Simulation summary

ClF6Na [R-3]
functional: DFT-LDA
volume of the conventional unit cell (hexagonal axes): 270.5 Å³
number of atoms in the cell: 24

indium(III) chloride [R-3c]
functional: r2SCAN+rVV10
volume of the conventional unit cell (hexagonal axes, Z = 6): 577.4 Å³
volume per atom: 24.06 Å³

PaSc3 [P-6m2]
functional: GGA-PBEsol
volume of the conventional unit cell (Z = 1): 93.12 Å³

gamma-molybdenum monocarbide [P-6m2]
functional: r²SCAN
volume of the conventional unit cell (2 atoms): 20.68 Å³